Q: What does DFT-LDA give for tetragonal CuIn4Ni in P4/mmm?
A: The unit cell volume (Z = 1) is 114.3 Å³.

Task: estimate the DFT (PBEsol) result for triclinic AsBr5ClMgRb in P1.
Answer: unit cell volume (9 atoms) 301.2 Å³